- D03 TaW3, at a temperature of 600 K: r2SCAN (remark: metallic, and in good metals electrons carry most of the heat; by r2SCAN, their part is 160 W/(m K) at 300 K; the lattice part leaves out scattering by electrons, so may be too high) lattice thermal conductivity 62 W/mK, isotopically pure lattice thermal conductivity 68 W/mK, κ_lat (grain size 100 nm) 34 W/mK, phonon thermal diffusivity 25 mm²/s, C_V/V 2.51 MJ/(m³ K), heat-capacity-weighted anharmonic linewidth (% of frequency) 0.17
- SrCaAg2P2 (P-3m1), at 300 K: r2SCAN lattice thermal conductivity 2.6 W/mK, isotopically pure lattice thermal conductivity 2.6 W/mK, κ_lat (grain size 100 nm) 2.1 W/mK, phonon thermal diffusivity 1.5 mm²/s, C_V/V 1.78 MJ/(m³ K), heat-capacity-weighted anharmonic linewidth (% of frequency) 2.1
- SrTm2O4 (Pnma), at a temperature of 600 K: r2SCAN κ_lat (a axis) 2.2 W/mK, lattice contribution to the b-axis thermal conductivity 4.8 W/mK, κ_L along c 2.1 W/mK
- Sc3C4 (P4/mnc), at a temperature of 600 K: r2SCAN (remark: metallic, and in good metals electrons carry most of the heat; the lattice part leaves out scattering by electrons, so may be too high) κ_lat (a axis) 4.4 W/mK, lattice contribution to the b-axis thermal conductivity 4.4 W/mK, κ_L along c 2.9 W/mK
- MgCrF4 (C2/c), at 300 K: r2SCAN+U lattice thermal conductivity 4.4 W/mK, isotopically pure lattice thermal conductivity 4.4 W/mK, κ_lat (grain size 100 nm) 3.5 W/mK, phonon thermal diffusivity 1.5 mm²/s, C_V/V 2.90 MJ/(m³ K), heat-capacity-weighted anharmonic linewidth (% of frequency) 2.5
- ZrTe (P-6m2), at a temperature of 600 K: r2SCAN (remark: metallic, and in good metals electrons carry most of the heat; the lattice part leaves out scattering by electrons, so may be too high) lattice thermal conductivity 12 W/mK, isotopically pure lattice thermal conductivity 13 W/mK, κ_lat (grain size 100 nm) 8.3 W/mK, phonon thermal diffusivity 7.2 mm²/s, C_V/V 1.69 MJ/(m³ K), heat-capacity-weighted anharmonic linewidth (% of frequency) 0.77
- GaSiTe (R-3m), at a temperature of 600 K: r2SCAN+rVV10 lattice thermal conductivity 10 W/mK, isotopically pure lattice thermal conductivity 11 W/mK, κ_lat (grain size 100 nm) 6.2 W/mK, phonon thermal diffusivity 6.7 mm²/s, C_V/V 1.52 MJ/(m³ K), heat-capacity-weighted anharmonic linewidth (% of frequency) 1.2
- In4As3P (P-43m), at a temperature of 300 K: r2SCAN+rVV10 lattice thermal conductivity 29 W/mK, isotopically pure lattice thermal conductivity 29 W/mK, κ_lat (grain size 100 nm) 7.0 W/mK, phonon thermal diffusivity 21 mm²/s, C_V/V 1.42 MJ/(m³ K), heat-capacity-weighted anharmonic linewidth (% of frequency) 0.91
- BaGeTeO6 (P312), at a temperature of 300 K: r2SCAN lattice thermal conductivity 8.2 W/mK, isotopically pure lattice thermal conductivity 8.4 W/mK, κ_lat (grain size 100 nm) 5.8 W/mK, phonon thermal diffusivity 4.0 mm²/s, C_V/V 2.07 MJ/(m³ K), heat-capacity-weighted anharmonic linewidth (% of frequency) 1.1
- YSiTe3 (P-31m), at a temperature of 300 K: r2SCAN+rVV10 lattice thermal conductivity 3.4 W/mK, isotopically pure lattice thermal conductivity 3.5 W/mK, κ_lat (grain size 100 nm) 2.1 W/mK, phonon thermal diffusivity 2.9 mm²/s, C_V/V 1.17 MJ/(m³ K), heat-capacity-weighted anharmonic linewidth (% of frequency) 0.88
- In6TeO12 (R-3), at a temperature of 300 K: r2SCAN κ_lat (a axis) 4.6 W/mK, lattice contribution to the b-axis thermal conductivity 4.6 W/mK, κ_L along c 6.2 W/mK
- Bi2CuIrO8 (Cmmm), at a temperature of 600 K: r2SCAN (remark: metallic, and in good metals electrons carry most of the heat; the lattice part leaves out scattering by electrons, so may be too high) lattice thermal conductivity 3.1 W/mK, isotopically pure lattice thermal conductivity 3.1 W/mK, κ_lat (grain size 100 nm) 2.6 W/mK, phonon thermal diffusivity 0.98 mm²/s, C_V/V 3.15 MJ/(m³ K), heat-capacity-weighted anharmonic linewidth (% of frequency) 6.5
- scheelite-type CaMoO4, at a temperature of 600 K: r2SCAN lattice thermal conductivity 2.0 W/mK, isotopically pure lattice thermal conductivity 2.1 W/mK, κ_lat (grain size 100 nm) 1.9 W/mK, phonon thermal diffusivity 0.70 mm²/s, C_V/V 2.92 MJ/(m³ K), heat-capacity-weighted anharmonic linewidth (% of frequency) 5.0
- BaPr2CoS5 (I4/mcm), at 300 K: r2SCAN lattice thermal conductivity 1.5 W/mK, isotopically pure lattice thermal conductivity 1.5 W/mK, κ_lat (grain size 100 nm) 1.2 W/mK, phonon thermal diffusivity 0.93 mm²/s, C_V/V 1.63 MJ/(m³ K), heat-capacity-weighted anharmonic linewidth (% of frequency) 3.2
- orthorhombic BaSi2 (Pnma), at a temperature of 300 K: r2SCAN lattice thermal conductivity 1.4 W/mK, isotopically pure lattice thermal conductivity 1.4 W/mK, κ_lat (grain size 100 nm) 0.98 W/mK, phonon thermal diffusivity 1.1 mm²/s, C_V/V 1.28 MJ/(m³ K), heat-capacity-weighted anharmonic linewidth (% of frequency) 2.4; vs expt.: thermal conductivity = 1.55 W/(m K) (293 K, approximate)
- Na2SiO3 (Cmc21), at 300 K: r2SCAN κ_lat (a axis) 4.6 W/mK, lattice contribution to the b-axis thermal conductivity 4.8 W/mK, κ_L along c 7.5 W/mK